Calculated properties

We ran GGA-PBEsol on AgPSe [#62] and found that its bulk modulus is 58 GPa.

We ran r2SCAN meta-GGA on Mn4Fe2Ga3 intermetallic [#164] and found that its bulk modulus is 96 GPa.